LiAlSb4O8 (P-4b2) / r2SCAN / modulus of elasticity in shear: 21 GPa / E-modulus: 56 GPa
moganite (silicon(IV) oxide), Si_i / DD-RSH-CAM / (2-/-) double acceptor level above the valence band: 8.60 eV / (2-/-) double acceptor level below the conduction band: 2.28 eV
alpha-lithium metaaluminate, mobile holes (h⁺) / r²SCAN with spin–orbit coupling / Seebeck coefficient at 900 K and a carrier concentration of 1e+18 cm⁻³: 856 μV K⁻¹ / Seebeck coefficient at 900 K and a carrier concentration of 1e+19 cm⁻³: 658 μV K⁻¹ / Seebeck coefficient at 900 K and a carrier concentration of 1e+20 cm⁻³: 460 μV K⁻¹ / Seebeck coefficient at 900 K and a carrier concentration of 1e+21 cm⁻³: 266 μV K⁻¹
SrPt3Ga6 (P21/m) / r2SCAN / computed band gap in the presence of spin-orbit coupling: 0.00 eV